{"formula": "Nb", "sg": "Im-3m", "xc": "SCAN", "cell volume (2 atoms) [Å³]": 36.26}
{"formula": "indium iodide InI", "sg": "Cmcm, no. 63", "xc": "r2SCAN+rVV10", "cell volume (8 atoms) [Å³]": 288.0}
{"formula": "In2AlPSb2", "sg": "Imm2, no. 44", "xc": "MACE-MPA-0 (machine-learned potential)", "cell volume (12 atoms) [Å³]": 361.8, "volume per atom [Å³]": 30.15}
{"formula": "KGeP", "sg": "P63mc", "xc": "r2SCAN", "cell volume [Å³]": 151.6, "number of atoms in the cell": 6}
{"formula": "Hf2N2Te", "sg": "P-3m1, no. 164", "xc": "r2SCAN", "cell volume [Å³]": 81.75, "number of atoms in the cell": 5, "volume per atom [Å³]": 16.35}
{"formula": "WAlSe3S", "sg": "Amm2", "xc": "HSE06", "cell volume [Å³]": 261.0, "number of formula units Z": 2}
{"formula": "calcium nickel arsenide Ca3Ni2As4", "sg": "C2/m, no. 12", "xc": "r2SCAN", "cell volume [Å³]": 363.6, "number of formula units Z": 2}
{"formula": "manganese rhenium oxide Mn3ReO6", "sg": "P2_1/c, no. 14", "xc": "PET-OMat-S (machine-learned potential)", "remark": "not the ground state", "cell volume (20 atoms) [Å³]": 229.2}